Crystal, Symmetry, System, Theory, Remark, Result
Rb3MnH8, "P6_3mc, hexagonal", -, r2SCAN, -, hole effective mass along the c axis 1.4 m_0
La4FeOS6, Cm, -, r2SCAN, -, 5d orbital population per La atom (occupied states) 1.5; occupied La 5d band center relative to the valence band maximum -3.33 eV; 4f orbital population per La atom (occupied states) 0.2; occupied La 4f band center relative to the valence band maximum -2.41 eV; 3d orbital population per Fe atom (occupied states) 6.4; occupied Fe 3d band center relative to the valence band maximum -3.53 eV
R-3m LiRhO2(0001) on C2/c BiVO4(11-1), -, -, r²SCAN+rVV10, -, work of separation 1.31 J m-2; d_min (film–substrate) 1.86 Å; interface dipole Δ -1.56 eV
V2RhAu, "P4/mmm, tetragonal", -, r2SCAN, -, net spin moment 0.00 μB/atom
AlTi4N3(0001) on top of triclinic HfZrO4(001) [baddeleyite (001)], -, -, r²SCAN+rVV10 with HSE06 band edges, this method failed a lab check: a barrier's change between two metals on one substrate, electron injection barrier 1.08 eV; hole injection barrier 4.29 eV
K2NaInCl6, "P2_1/c, monoclinic", -, r²SCAN+rVV10, -, V/N 26.2 Å^3/atom
Hf2NbPd9, "P4/mmm, tetragonal", "zirconium-for-hafnium substitution (Zr_Hf), 1 in 4", PBEsol, -, substitution energy 0.18 eV
"SrF2(111) on a SiO2(110) (I-42d) substrate, coincidence cell 2", -, -, r²SCAN+rVV10, -, d_min (film–substrate) 1.61 Å
SiC6N4H8F6, "Cmmm, orthorhombic", -, r²SCAN+rVV10, -, distance between the nearest nitrogen and hydrogen atoms 1.03 Å; distance between the nearest carbon and hydrogen atoms 1.08 Å; C–C nearest-neighbor distance 1.40 Å; distance between the nearest silicon and fluorine atoms 1.67 Å; distance between the nearest hydrogen and fluorine atoms 1.70 Å
Hf4Fe7Ge6, "Im-3m, cubic", -, r2SCAN, -, modulus of the germanium nuclear quadrupole coupling e²Qq/h 25.7 MHz; highest Ge NQR frequency 4.27 MHz
Fe2Rh3Ir5, "C2/m, monoclinic", Ir-193 Mossbauer data, r2SCAN, -, average isomer shift relative to Ir metal 0.50 mm/s
KAu(IO3)4, "P1, triclinic", -, r2SCAN, without LO-TO splitting, highest Γ-point phonon frequency 824 cm^-1